Calculated properties

| compound | symmetry | theory | remark | result |
|---|---|---|---|---|
| IrY₂LaO₇ | Cmcm | PBEsol | another spin order may be lower | total spin moment per formula unit 1.93 μB |
| V₃MnCa₄O₁₃ | R3m | PBE+U | another spin order may be lower | net magnetic moment 4.0 μB per formula unit |
| Ba3AsI3 | Pmmm | r2SCAN | - | net moment 0.00 μB/formula unit |
| Li3TiCl6 | P4/nmm | r2SCAN | - | magnetic moment per formula unit 0.00 μB |
| CdHgCs₂F₆ | Fm-3m | r²SCAN+rVV10 | - | total magnetic moment 0.00 μB per formula unit |
| Re₂Zn₄Te₅O₂₆ | R-3 | r²SCAN+rVV10 | - | magnetic moment per formula unit 0.00 μB |
| TlKSiF₆ | F-43m | r2SCAN | - | total spin moment 0.00 μB/formula unit |
| LiBiCl4 | I41/a | r2SCAN | - | total spin moment 0.00 μB/formula unit |
| GaCa₂Ba | P4/mmm | r2SCAN | - | net moment 0.00 μB/formula unit |
| Ni₃Co₃Fe | R3m | r2SCAN | - | magnetic moment 10.50 μB/formula unit |
| Cr₄Cs₃O₁₂ | R3 | r2SCAN | the magnetic order is undecided | total magnetic moment 3.00 μB/formula unit |
| Cr₂SiB₂ | P-4m2 | r2SCAN | - | total spin moment 0.00 μB/formula unit |
| V₁₇TmB₃₆ | Cmmm | r2SCAN | 4f moments left out | magnetic moment 0.00 μB per formula unit |
| iron tetrapolyvanadate | P4/mmm | r²SCAN+U | - | net moment per formula unit 0.00 μB |
| SnLa₃ | Pm-3m | r²SCAN+rVV10 | the magnetic order is undecided | net magnetic moment 0.61 μB per formula unit |
| Sc₂CCl₂ | R-3m | r²SCAN+rVV10 | - | net moment 0.00 μB/formula unit |
| Nb₂Ti₃N₆ | Cmmm | r2SCAN | - | net magnetic moment 0.00 μB per formula unit |
| BaMo2O4 | Imma | PBEsol | - | net magnetic moment 0.00 μB per formula unit |
| Sr2GdTaO6 | I4/m | r2SCAN | the magnetic order is undecided | magnetic moment 7.0 μB per formula unit |
| Pd₂V₂N | R-3m | r2SCAN | the magnetic order is undecided | net magnetic moment per f.u. 0.00 Bohr magnetons |
| NaMoO2(IO4) | P21212 | r²SCAN+rVV10 | - | total magnetic moment 0.00 μB/formula unit |
| MnFeCo3Ni3 | P4mm | PBE | another spin order may be lower | magnetic moment per formula unit 12.13 μB |
| Ru₂BaSb₂ | I4/mmm | r2SCAN | - | total spin moment 0.00 μB per formula unit |
| Ca8Mo7O28(AsO4) | P-4 | r²SCAN+U | the magnetic order is undecided | net magnetic moment 1.00 μB per formula unit |